According to evGW0 from PBE, pyrite-type PtP₂ has a minimum direct band gap (evGW0) of 1.97 eV.